Calculated properties

NbCoSn (F-43m) | r²SCAN | E(PbFCl-type) − E(this structure): 268 meV/atom